DFT results

At the DFT (PBEsol) level, ThCr2Si2-type ScCo₂Si₂ shows a single-crystal elastic constant C33 of 302.6 GPa, a single-crystal elastic constant C44 of 101.5 GPa, a ν_VRH of 0.261, a longitudinal sound speed in the polycrystalline material of 7.414 km/s, an isotropic aggregate V_S of 4.215 km/s and a Debye characteristic temperature from elastic data of 589.5 K.
At the DFT (PBE) level, MnCoSi (space group P-62m) (transition: Curie) shows an energy of the disordered local moment (DLM) state above the ordered state of 63 meV per spin, a proportion of spin magnitude preserved under magnetic disorder of 79 % and a pressure change on spin disordering of -2.0 GPa.
According to AM05, a Ni_{Zn} center in cadmium zinc oxide (CdZnO₂) (space group P3m1) (sublattice concentration 1/9) has a computed ε(lowest unoccupied) − ε(highest occupied) of 0.000 eV.
At the DFT (PBEsol) level, the Li-Ru-Al compound LiRuAl₂ (space group Fm3̄m) shows a bulk elastic modulus of 132 GPa.
At the r2SCAN meta-GGA level, HgBr (space group I4/mmm) shows a hole effective mass in the heaviest direction of 5.00 m0, an energy separation to the next band at the valence band maximum of 0.78 eV, a smallest vertical gap to the next band up among states near the conduction band edge of 4.23 eV, a closest approach in energy of the top valence band to the next lower band around the VBM of 0.49 eV, a larger of mean m_e* and mean m_h* at the r²SCAN level of 0.89 m0 and an average effective mass m* of the heavier carrier relative to that of the lighter carrier, calculated with r²SCAN of 2.55.
According to PBE+D3(BJ), Hg4Te3Se (space group P-43m) has an E_form of -0.14 eV/atom.
According to r2SCAN meta-GGA, rock-salt CsF (gap: HSE06, wavelength: 589, thickness: 500) has a computed Kane energy at the minimum direct band gap of 0.00 eV.
According to DFT (PBEsol), cubic ReO3 (space group Pm-3m) (at 15 GPa) has an a of 3.702 Å, a mass density of 7.663 g/cm^3, a mean distance to the closest neighbouring atom of 1.851 Å, a shortest center-to-vertex distance in the Re coordination polyhedron of 1.851 Å, a maximum first-shell Re–neighbour separation r_max of 1.851 Å and a dilatation ΔV/V of -5.035 %. When ReO3 (Pm-3m) at ambient pressure is measured, the density is 7.43 g/cm³. When ReO3 (ReO3 type, Pm-3m) at ambient pressure is measured, a = 3.73 Å.
At the DFT (PBE) level, YNiP (space group P63/mmc) shows an E_form of -1.25 eV/atom.
At the r2SCAN meta-GGA level, yttrium silver selenide (YAgSe₂) (space group P2₁2₁2₁) shows an E_form of -1.43 eV/atom.
At the PET-OMat-S+D3(BJ) (machine-learned potential) level, 2H-SnS2 (space group P-3m1) (+1.8% shear strain between [1-100] and [0001]) shows a lowest optical-branch frequency at the BZ center (negative for an imaginary mode) of 196.1 cm⁻¹.
At the r²SCAN+U level, rhombohedral LaNiO₃ shows a net magnetization of 0.20 Bohr magnetons per atom.
At the r2SCAN meta-GGA level, protactinium manganese phosphide (PaMn₂P₂) (space group I4/mmm) shows a computed E_gap of 0.00 eV.
According to DFT (PBE), niobium manganese arsenide (NbMnAs) (space group P6̄2m) has a mass density of 8.34 g/cm^3, a formation energy with respect to competing phases of 34 meV/atom, an E_coh per atom of 5.05 eV/atom and a total density of states (TDOS) at E_F of 0.56 per eV per atom.
According to r2SCAN meta-GGA, a neutral Ag vacancy in cuprite-type Ag2O (space group Pn-3m) (48-atom cell, Ag-rich) has a ΔE_f of 1.00 eV.
According to PBE+D3(BJ), a sheet of tin platinum selenide (SnPtSe₄) (space group P2/m) (1L) has a cleavage energy E_cl of 0.50 J/m^2.